DFT results

DFT (r2SCAN) gives MnB3 in P-6m2 a unit-cell volume of 29.32 Å³ and a number of formula units Z of 1.
DFT (r2SCAN) predicts that BaCuAuO4 in C2/m, no. 12 has a unit cell volume (Z = 2) of 231.8 Å³.
PET-OMAD-S (machine-learned potential) gives MgZnSSe in P3m1 a cell volume (4 atoms) of 89.81 Å³.
SevenNet-l3i5 (machine-learned potential) gives NbSe2F in P4/mmm a volume of the unit cell (Z = 1) of 105.5 Å³.